Simulation summary

## GaScN₂ [R3̄m, No. 166], on the lattice of ScInN2
DFT (PBEsol) results
minimum optical phonon frequency ω_min at the Γ point (imaginary modes negative): 27.52 cm^-1

## NbTiSiGe [Cmm2, No. 35]
PET-OMAD-S (machine-learned potential) results
minimum optical phonon frequency ω_min at the Γ point (imaginary modes negative): -30.08 cm^-1

## TiZr₂HfN₄ [P4/mmm, No. 123]
r2SCAN meta-GGA results
minimum optical phonon frequency ω_min at the Γ point (imaginary modes negative): 166.9 cm^-1

## HfTaC₂ [P3̄m1, No. 164]
DFT-LDA results
minimum optical phonon frequency ω_min at the Γ point (imaginary modes negative): 43.83 cm^-1